DFT results

crystal & space group & functional & result \\
\hline
ZnAl2O4 spinel & Fd-3m & LDA & unit cell volume (56 atoms) 515.2 Å³ \\
Co$_2$ClF$_3$ & P2/m & r2SCAN+U+rVV10 & unit-cell volume 159.6 Å³; number of atoms in the cell 12; volume per atom 13.30 Å³ \\
MgSc$_6$C$_2$O$_6$ & Fmmm & r²SCAN & cell volume V 709.2 Å³; number of atoms in the cell 60 \\
GaIn$_3$Sb$_3$As & Aem2 & PBEsol & volume of the conventional unit cell (32 atoms) 1005 Å³ \\
C$_{13}$H$_{13}$F$_3$O$_3$S & Cc & r2SCAN+rVV10 & volume of the unit cell 1325 Å³; number of formula units Z 4 \\
rock-salt ScSe & - & PBEsol & volume of the conventional unit cell (8 atoms) 156.8 Å³ \\
cubic GaV$_4$S$_8$ & - & PBEsol & volume of the conventional unit cell 859.6 Å³; number of formula units Z 4 \\
ZnAs$_2$ & P2$_1$/c & HSE06 & volume of the conventional unit cell 567.7 Å³; number of formula units Z 8 \\